Computed values

Within GAM, Be4 Cs1 P3 in P4/mmm, tetragonal (uniaxial strain ε = -1% along [100]) is found to have a lowest optical phonon at the zone centre (negative if imaginary) of 90.45 cm⁻¹.

Ca1 Cd3 F12 Rb4 in Im-3m, cubic was studied in r2SCAN meta-GGA, where its shear modulus equals 27.0 GPa, its Young's modulus equals 70.9 GPa, its Poisson ratio equals 0.31, its density equals 4.54 g/cm³, its hydrostatic bulk modulus equals 62.8 GPa and its universal anisotropy index equals 0.95.

HfSiC2 in Pmc21 was studied in SevenNet-0 (machine-learned potential) (remark: doubtful: the cell is unstable against strain in DFT), where its bulk modulus equals 176 GPa.

Within DFT (PBEsol), Cs1 I1 Li2 Te1 in I4mm, tetragonal is found to have a static dielectric constant of 8.

Within r²SCAN+rVV10 with HSE06 band edges, niobium on the copper site in Cu2 K1 Nb1 Se4 in Ama2, orthorhombic (4b site (0.25, 0.39, 0.25), under growth conditions most favorable to the defect) is found to have a formation energy with Fermi level at valence band top (charge +2) of 1.38 eV, a formation energy with Fermi level at valence band top (charge +1) of 1.55 eV, a formation energy with Fermi level at valence band top (charge 0) of 2.51 eV and a formation energy with Fermi level at valence band top (charge -1) of 4.32 eV.

Within r2SCAN meta-GGA, Ag5 La6 Pt1 in Cmmm, orthorhombic is found to have a resistivity times mean free path along worst axis of 19.9 ×10⁻¹⁶ Ω m².

Ga2 La1 Sc2 in I4/mmm, tetragonal was studied in DFT (PBEsol), where its bulk modulus equals 68 GPa.

Within r²SCAN+rVV10, a film of Pm-3m HoHg(110) on P21/c Co2Al9(001) is found to have a work of separation of 2.32 J/m², a shortest distance across of 2.54 Å and a contact potential of -0.620 eV.

Within r2SCAN meta-GGA, Al5 Cu1 Zr2 in Pbam, orthorhombic is found to have a quadrupole coupling size (Cu) of 17.6 MHz and a highest NQR line (Cu) of 8.81 MHz.

Al1 As3 Ga3 P1 in Pmm2, orthorhombic (uniaxial strain ε = +0.75% along [010]) was studied in DFT (PBEsol), where its lowest optical phonon at the zone centre (negative if imaginary) equals 67.05 cm⁻¹.

BaSrAg2Se2F2 in P4mm was studied in r2SCAN meta-GGA, where its volume equals 21 Å³ per atom.

La1 Ni1 O3 in I4/mcm, tetragonal was studied in r²SCAN+U, where its site moments (Ni) equals 1.19 μB.

Sr4CaAl9 in R-3m was studied in r2SCAN meta-GGA, where its plasma frequency equals 3.21 eV, its rms Fermi velocity equals 4.82 ×10⁵ m/s, its resistivity times mean free path equals 24.6 ×10⁻¹⁶ Ω m², its lowest plasma frequency equals 1.64 eV, its highest plasma frequency equals 3.76 eV and its resistivity times mean free path along best axis equals 18.5 ×10⁻¹⁶ Ω m².

Ge3 La2 Pt4 Si1 in P-4m2, tetragonal was studied in r2SCAN meta-GGA, where its mean Bader basin volume (La) equals 20.8 Å³, its mean Bader basin volume (Pt) equals 22.8 Å³, its mean Bader basin volume (Ge) equals 15.3 Å³ and its mean Bader basin volume (Si) equals 13.2 Å³.

Mn1 O6 Sr2 W1 in C2/m, monoclinic was studied in HSE06 hybrid DFT, where its theoretical band gap equals 3.0 eV.

C on O's site in amorphous Zr2Al2O7 (mean over sites) was studied in HSE06 hybrid DFT (remark: this method failed its lab check; a learned potential made the glass), where its transition level above valence band (0/-2) equals 3.51 eV, its transition level below conduction band (0/-2) equals 1.76 eV, its transition level above valence band (+2/-1) equals 3.19 eV, its transition level below conduction band (+2/-1) equals 2.08 eV, its transition level above valence band (+1/-2) equals 3.38 eV and its transition level below conduction band (+1/-2) equals 1.89 eV.

Within rVV10, O1-NiO2 in P-3m1 (+1.5% shear strain between [11-20] and [0001]) (remark: doubtful: it relaxed to a cell whose proportions differ from the given one's by over 8%) is found to have a lowest optical phonon at the zone centre (negative if imaginary) of 471.7 cm⁻¹.

The (102) surface plane of Cd1 Mg2 Se4 Zn1 in I-42m, tetragonal was studied in r²SCAN+rVV10, where its surface ionization energy equals 6.2 eV.

NpBr3 in P63/m was studied in r²SCAN+rVV10 and HSE06, where its static dielectric constant equals 10.

Cs2Mn3Te4 in Ibam (at 300 K) was studied in r²SCAN+rVV10, where its median free path (heat carriers) equals 17 nm, its median speed (heat carriers) equals 1.3 km/s and its median lifetime (heat carriers) equals 12 ps.

Within r2SCAN meta-GGA, In2 Pd1 Ti1 in Cmcm, orthorhombic is found to have a magnetic moment of 0.0 μB per atom.

Within r2SCAN meta-GGA, YbZnSn in P63mc is found to have an interband ε2 (3 eV) of 16 and an interband ε2 (5 eV) of 6.2.

a film of Cmc21 Ag2GeS3(100) on Cmcm CaSO4(100) was studied in r²SCAN+rVV10, where its work of separation equals 0.26 J/m², its shortest distance across equals 2.74 Å and its interface dipole equals 0.09 eV.

The (0001) surface plane of Mn1 O3 W1 in R-3, rhombohedral (outermost layer Mn, subsurface 3 O) was studied in r²SCAN+U, where its outer atoms move out from slab middle (Mn) equals -0.41 Å.

Within HSE06 hybrid DFT, C5H3ClCuNS in P21/c, monoclinic is found to have a theoretical band gap of 2.3 eV.

BiBr3 (bismuth(III) bromide) in C2/m, monoclinic was studied in r²SCAN+rVV10, where its elastic constant (C44) equals 5.7 GPa, its elastic constant (C55) equals 5.5 GPa, its elastic constant (C66) equals 5.6 GPa, its elastic constant (C15) equals 0.1 GPa, its elastic constant (C25) equals -0.5 GPa and its elastic constant (C35) equals -0.4 GPa.

Cu2 Pd5 Sc1 in Pbam, orthorhombic was studied in r2SCAN meta-GGA, where its field gradient Vzz (Sc) equals 1.19 ×10²¹ V/m², its field gradient's asymmetry (Sc) equals 0.54, its quadrupole coupling size (Sc) equals 6.32 MHz, its highest NQR line (Sc) equals 1.31 MHz, its field gradient Vzz (Cu) equals -1.56 ×10²¹ V/m² and its field gradient's asymmetry (Cu) equals 0.57.

F-43m GaP(110) contacted by Im-3m Ra(110) was studied in r²SCAN+rVV10 with HSE06 band edges (remark: this method failed a lab check: a barrier's change between two metals on one substrate), where its electron barrier equals 0.84 eV and its hole barrier equals 1.37 eV.

Within r²SCAN + spin-orbit coupling, Li2 Sc1 Se4 Y1 in P2/m, monoclinic is found to have a valence spin splitting of 0.00 meV, a valence spin splitting coefficient α of 0.00 eV Å, a conduction spin splitting of 0.00 meV and a conduction spin splitting coefficient α of 0.00 eV Å.

Al3 Co3 Cu1 in R3m, rhombohedral (uniaxial strain ε = +1.5% along [0001]) was studied in r2SCAN meta-GGA (remark: doubtful), where its energy relative to the unstrained cell equals 2.308 meV/atom and its uniaxial stress, positive in tension equals 3.834 GPa.

Within r²SCAN+rVV10, Ga1 Ir1 S3 in P21/m, monoclinic (600 K) is found to have a median speed (heat carriers along the best direction) of 2.4 km/s and a median lifetime (heat carriers along the best direction) of 14 ps.

Mg2 N4 Ta1 Zr1 in P2/m, monoclinic was studied in r2SCAN meta-GGA, where its shear modulus equals 150 GPa, its Young's modulus equals 364 GPa, its Poisson ratio equals 0.21, its density equals 7.19 g/cm³, its hydrostatic bulk modulus equals 210 GPa and its universal anisotropy index equals 0.31.